Compound; Symmetry; Functional; Result
Na3Y2AcS6; C2/m; r2SCAN; "electron effective mass m_e* along the b direction 0.53 m_e; electron effective mass m* along a direction tilted 13° from the reciprocal axis a* 0.59 m_e; electron effective mass along a direction 13° from [001] 0.78 m_e"
BaCsB3O6; P321, No. 150; r2SCAN; "m_n* parallel to the (001) plane 0.63 m_e; electron mass parallel to the c-axis 0.49 m_e"
AuAlTe2; Pccm; r2SCAN+rVV10; "electron mass parallel to the c-axis 0.27 m_e; electron effective mass m_e* along the b direction 0.30 m_e; m_e* along a 0.58 m_e"
PuBiLi2S4; P2/m, No. 10; r2SCAN; "electron effective mass along a direction 5° from [101] 9.2 m_e; electron effective mass m_e* along the b direction 16 m_e; electron effective mass along a direction 8° from [10−1] 46 m_e"
LuCsGeS3; P21/m, No. 11; r2SCAN+rVV10; "electron effective mass m_e* along the b direction 0.18 m_e; conduction-band effective mass along the [10−1] axis 6.8 m_e; electron effective mass along a direction 13° from [101] 16 m_e"
Ba6Ge2NH; P21/c, No. 14; r2SCAN+rVV10; "electron effective mass at 6° from the normal to the ab plane 0.53 m_e; electron effective mass m_e* along the b direction 0.64 m_e; effective mass of electrons at an angle of 6° to the crystallographic a axis 1.6 m_e"
Rb2NaMn3F12; P-1; r2SCAN+U; "effective mass of electrons at an angle of 4° to the crystallographic a axis 9.6 m_e; electron effective mass at 19° from the b axis 27 m_e"
CdK4P2; R-3m, No. 166; r2SCAN+rVV10; "m_n* parallel to the (001) plane 0.33 m_e; electron mass parallel to the c-axis 0.25 m_e"
AuCuCs2I6; I4/mmm, No. 139; r2SCAN+rVV10; "m_n* parallel to the (001) plane 0.30 m_e; electron mass parallel to the c-axis 49 m_e"
HgSr2AsP; Cmc21, No. 36; r2SCAN+rVV10; "electron effective mass m_e* along the b direction 0.12 m_e; electron mass parallel to the c-axis 0.17 m_e; m_e* along a 0.18 m_e"
InOAt; Pmmn, No. 59; r2SCAN+rVV10; "m_e* along a 0.11 m_e; electron mass parallel to the c-axis 0.15 m_e; electron effective mass m_e* along the b direction 0.20 m_e"
Bi3SbS6; Cmc21; r2SCAN+rVV10; "electron mass parallel to the c-axis 0.54 m_e; m_e* along a 0.65 m_e; electron effective mass m_e* along the b direction 1.4 m_e"
FeCsSbCl6; C2, No. 5; r2SCAN+U+rVV10; effective mass of electrons at an angle of 3° to the crystallographic a axis 9.2 m_e
TlRbS2; I4/mcm, No. 140; r2SCAN+rVV10; "m_n* parallel to the (001) plane 0.55 m_e; electron mass parallel to the c-axis 0.26 m_e"
Ti3TeO8; P1, No. 1; r2SCAN; "electron effective mass along a direction 14° from [110] 3.1 m_e; electron effective mass along a direction 12° from [1−11] 5.2 m_e; electron effective mass along a direction 15° from [10−1] 8.5 m_e"
InScO2Cl2; Pmm2, No. 25; r2SCAN+rVV10; "m_e* along a 0.45 m_e; electron effective mass m_e* along the b direction 0.52 m_e; electron mass parallel to the c-axis 0.78 m_e"
NiGeS3; Amm2, No. 38; r2SCAN+rVV10; "electron effective mass m_e* along the b direction 0.49 m_e; m_e* along a 0.59 m_e"
dicesium sodium ferricyanide (Cs2NaFe(CN)6); P21/c, No. 14; r2SCAN; "effective mass of electrons at an angle of 15° to the crystallographic a axis 16 m_e; electron effective mass m_e* along the b direction 36 m_e"
In2CaF8; C2/m, No. 12; r2SCAN; "electron effective mass along a direction 4° from [10−1] 0.45 m_e; electron effective mass m_e* along the b direction 0.50 m_e; electron effective mass along a direction 23° from [101] 0.53 m_e"
Sr2MnTe3; Pnma; r2SCAN+rVV10; "electron effective mass m_e* along the b direction 0.44 m_e; m_e* along a 1.1 m_e; electron mass parallel to the c-axis 1.1 m_e"
Y2BiF11; Ibam; r2SCAN; "electron effective mass m_e* along the b direction 1.1 m_e; electron mass parallel to the c-axis 1.1 m_e; m_e* along a 1.5 m_e"
Er2SiO4Se; Pbcm, No. 57; r2SCAN; "m_e* along a 1.4 m_e; electron mass parallel to the c-axis 1.4 m_e; electron effective mass m_e* along the b direction 1.9 m_e"
Cs2Se5; C2/m, No. 12; r2SCAN+rVV10; "electron effective mass m* along a direction tilted 8° from the reciprocal axis a* 0.32 m_e; electron effective mass along a direction 8° from [001] 0.49 m_e; electron effective mass m_e* along the b direction 1.6 m_e"
Cr2GaKO8; P-3, No. 147; r2SCAN; "m_n* parallel to the (001) plane 2.1 m_e; electron mass parallel to the c-axis 3.2 m_e"
C2H6Br3InSe; Pnma, No. 62; r2SCAN+rVV10; "electron mass parallel to the c-axis 1.4 m_e; m_e* along a 1.9 m_e; electron effective mass m_e* along the b direction 4.2 m_e"
Ru2O3F3; R-3; r2SCAN; "m_n* parallel to the (001) plane 0.99 m_e; electron mass parallel to the c-axis 1.6 m_e"
SnRbFrO3; C2/c, No. 15; r2SCAN; "electron effective mass along a direction 3° from [001] 0.32 m_e; electron effective mass m_e* along the b direction 0.37 m_e; electron effective mass m* along a direction tilted 3° from the reciprocal axis a* 0.42 m_e"
C17H18O4S; P21, No. 4; r2SCAN+rVV10; "m_e* along a 4.5 m_e; electron effective mass m_e* along the b direction 8.5 m_e"
AuLaO3; Pbcm, No. 57; r2SCAN; "electron mass parallel to the c-axis 1.5 m_e; m_e* along a 5.3 m_e; electron effective mass m_e* along the b direction 17 m_e"
Ba5Sc6O14; Cmc21; r2SCAN; "electron effective mass m_e* along the b direction 0.49 m_e; electron mass parallel to the c-axis 0.56 m_e; m_e* along a 0.57 m_e"
SnNiSbO6; C2/c, No. 15; r2SCAN+U; "electron effective mass along a direction 5° from [101] 4.6 m_e; electron effective mass along a direction 21° from [10−1] 8.4 m_e; electron effective mass m_e* along the b direction 16 m_e"
LaNaI4; P2/m, No. 10; r2SCAN+rVV10; "electron effective mass m_e* along the b direction 0.89 m_e; electron effective mass m* along a direction tilted 15° from the reciprocal axis a* 8.1 m_e; electron effective mass along a direction 15° from [001] 24 m_e"